formula & space group & theory & result \\
\hline
orthorhombic Cs$_2$LiGaAs$_2$ & Ibam, No. 72 & optB86b-vdW & cell volume (24 atoms) 691.4 Å³ \\
tetragonal BePbZnCdS$_4$ & I$\bar{4}$, No. 82 & PET-OMat-S (machine-learned potential) & cell volume (16 atoms) 361.6 Å³ \\
CaIn2Te & I4/mmm & PBEsol & cell volume (Z = 2) 221.6 Å³; volume per atom 27.70 Å³ \\
triclinic CuAl$_5$ & P$\bar{1}$, No. 2 & SevenNet-l3i5 (machine-learned potential) & cell volume (6 atoms) 93.18 Å³ \\
Heusler TiFe2Sn & Fm-3m & PBEsol & cell volume 211.7 Å³; number of atoms in the cell 16 \\
monoclinic Be(N$_3$)Br & P2$_1$/c, No. 14 & r2SCAN & cell volume (20 atoms) 344.6 Å³ \\
hexagonal LiScTiB$_6$ & P6mm, No. 183 & r2SCAN & cell volume 83.16 Å³; number of atoms in the cell 9 \\
orthorhombic WCoSi & Ama2, No. 40 & r2SCAN & cell volume 288.0 Å³; number of atoms in the cell 24 \\
orthorhombic Au$_2$SnTe$_3$ & Cmc2$_1$, No. 36 & PBEsol & cell volume (24 atoms) 763.9 Å³ \\
tetragonal Mg$_2$ZrSn & P4/nmm, No. 129 & r2SCAN & cell volume (Z = 2) 177.0 Å³; volume per atom 22.13 Å³ \\
cubic NaLuRuH$_6$ & F$\bar{4}$3m, No. 216 & r2SCAN & cell volume 326.2 Å³; number of atoms in the cell 36 \\
cubic cesium hexafluoroplatinate(IV) (Cs$_2$PtF$_6$) & Fm$\bar{3}$m, No. 225 & PBEsol & cell volume 721.2 Å³; number of formula units Z 4 \\
Ti2Cu & Fd-3m & SevenNet-l3i5 (machine-learned potential) & cell volume (96 atoms) 1499 Å³ \\
orthorhombic GdAuSi$_2$ & Immm, No. 71 & PBE+U & cell volume (Z = 8) 621.8 Å³ \\
cubic NaMg$_6$GaS$_8$ & Fm$\bar{3}$m, No. 225 & r2SCANh & cell volume 1133 Å³; number of formula units Z 4 \\
bismuthinite (bismuth(III) sulfide) & - & optB88-vdW & cell volume 509.1 Å³; number of atoms in the cell 20 \\
hexagonal scandium disilicide (ScSi$_2$) & P6/mmm, No. 191 & r2SCAN & cell volume (3 atoms) 50.59 Å³ \\
orthorhombic Hf$_2$TaC$_3$ & Immm, No. 71 & rev-vdW-DF2 & cell volume (12 atoms) 142.5 Å³ \\
Ba2PCl & R-3m & r2SCAN & cell volume (hexagonal axes) 425.9 Å³; number of formula units Z 3; volume per atom 35.49 Å³ \\
TiTa7Fe4Ir6Sn8 & Pmm2 & r2SCAN & cell volume (26 atoms) 474.5 Å³; volume per atom 18.25 Å³ \\
orthorhombic LaNiSi$_2$ & Cmcm, No. 63 & LDA & cell volume 273.9 Å³; number of formula units Z 4; volume per atom 17.12 Å³ \\
orthorhombic NaCaAsO$_4$ & Pnma, No. 62 & PBE & cell volume 413.9 Å³; number of formula units Z 4; volume per atom 14.78 Å³ \\
TiCo2Pd & P4mm & EAM (force field) & cell volume (4 atoms) 54.84 Å³ \\
rhombohedral Sn$_4$As$_3$Te & R$\bar{3}$m, No. 166 & rev-vdW-DF2 & cell volume (hexagonal axes) 621.4 Å³; number of atoms in the cell 24; volume per atom 25.89 Å³ \\